Computed values

- MnGeOSe (space group P4/nmm): r2SCAN+rVV10 (remark: elastically unstable) mass per unit volume 4.38 g/cm³
- monoclinic Ba₈V₇O₂₂ (space group C2/m, monoclinic): r2SCAN+U mass per unit volume 5.42 g/cm³, energy relative to the most stable decomposition products 0 meV atom⁻¹
- Y2Th2N3 (space group R-3m): r²SCAN mass per unit volume 8.82 g/cm³, cohesive energy 6.43 eV per atom, density of states at the Fermi level 0.148 per eV per atom
- orthorhombic WCoPt (space group Imm2, orthorhombic): GGA-PBEsol mass per unit volume 17.98 g/cm³, energy relative to the most stable decomposition products 68 meV atom⁻¹, density of states at the Fermi level 0.74 per eV per atom
- SrRh2As2 (space group I4/mmm): r²SCAN mass per unit volume 7.39 g/cm³, energy relative to the most stable decomposition products -17 meV atom⁻¹, cohesive energy 4.57 eV per atom, density of states at the Fermi level 0.63 per eV per atom
- Ba4Sr2C9 (space group C2/m): r²SCAN mass per unit volume 4.73 g/cm³, energy relative to the most stable decomposition products 20 meV atom⁻¹, cohesive energy 5.48 eV per atom
- trigonal As₅Te₄ (space group P3̄m1, trigonal): vdW-DF-cx mass per unit volume 6.53 g/cm³, energy relative to the most stable decomposition products 54 meV atom⁻¹, density of states at the Fermi level 0.45 per eV per atom
- rhombohedral Sb₄Se₃ (space group R3̄m, rhombohedral): optB86b-vdW mass per unit volume 6.08 g/cm³, energy relative to the most stable decomposition products 3 meV atom⁻¹, density of states at the Fermi level 0.03 per eV per atom